Calculated properties

PBEsol predicts that orthorhombic SrMgSi [Pnma, orthorhombic] has a compression modulus of 47 GPa. r²SCAN+rVV10 gives monoclinic BiAsS3 [P21/c, monoclinic] a computed Eg^dir of 1.75 eV. LDA gives Na substituting for Mo in WC-type MoN [P-6m2] (1 in 27) (remark: doubtful: it includes the strain energy of another functional's geometry) a substitution energy of -0.32 eV. r2SCAN gives ScTi4Co3Pd12 [R3m] a volume per atom of 14.4 Å³ per atom. GW (G0W0 from r²SCAN) predicts that monoclinic Cd5Hg2STe6 [Cm, monoclinic] (-1.2% biaxial strain in the (001) plane) has a computed minimum direct energy gap of 0.953 eV. r2SCAN predicts that Th3P4-type La3Se4 has a critical temperature Tc (Coulomb pseudopotential μ* = 0.10) of 14 K and a critical temperature Tc (Coulomb pseudopotential μ* = 0.16) of 11 K. r²SCAN+rVV10 gives Rb2InBr5 [I4mm] a ΔHf of -1.50 eV/atom. r²SCAN with spin–orbit coupling gives orthorhombic Ba5Sb2O10 [Cmc21, orthorhombic] a valence-band spin splitting of 4 meV and a conduction-electron spin splitting of 0.00 meV. HSE06 predicts that cubic Na3TlCl4 [Pm-3m, cubic] has a computed Eg^dir of 2.97 eV and a computed band gap with SOC of 2.20 eV. r²SCAN+rVV10 gives Ca2NiGe [R3m] a ħω_p (intraband, unscreened) of 3.67 eV, a lowest bare plasma energy over all polarisations of 2.46 eV, a lowest plasmon energy of 7.06 eV, a plasmonic quality factor −ε1/ε2 at 633 nm of 0.53, a fraction of incident sunlight absorbed by an opaque specimen of 41 % and a T_vis of a 10 nm film of 55 %. r2SCAN predicts that orthorhombic Ta2Ni3S8 [Pbam, orthorhombic] has an rms vibrational amplitude of S in the a direction at 298 K of 0.086 angstrom, a root-mean-square displacement of sulfur atoms along b at 298 K of 0.084 angstrom and a S c-axis RMS displacement at 298 K of 0.081 angstrom. r2SCAN gives tetragonal SrIr2Zn2 [I4/mmm, tetragonal] a σ_abs/V for a small spherical nanoparticle in water at λ = 400–700 nm of 12 μm²/μm³ and a σ_abs/V for a small spherical nanoparticle in water at λ = 700–1350 nm of 2.8 μm²/μm³. r²SCAN with spin–orbit coupling gives trigonal KCoS2 [P-3m1, trigonal] a valence-band spin splitting of 0.00 meV, a spin-splitting parameter α of the valence band of 0.00 eV Å, a conduction-electron spin splitting of 0.00 meV and a spin-splitting parameter α of the conduction band of 0.00 eV Å. r²SCAN+rVV10 gives Sn6As5 [C2/m] a CIELAB lightness of 87, an a* of -1, a b* value of 0.00 and a C*ab of 1. r2SCAN predicts that tetragonal MnAu5 [P4/mmm, tetragonal] has a σ_abs/V for a small spherical nanoparticle in water at λ = 400–700 nm of 28 μm²/μm³ and a σ_abs/V for a small spherical nanoparticle in water at λ = 700–1350 nm of 2.3 μm²/μm³. r2SCAN predicts that trigonal SrZn2As2 [P-3m1, trigonal] (at 300 K) has an a-axis lattice thermal conductivity of a single 100 nm grain of 4.0 W/mK, a κL ∥ b (within one 100 nm grain) of 4.0 W/mK and a κL ∥ c (within one 100 nm grain) of 2.0 W/mK.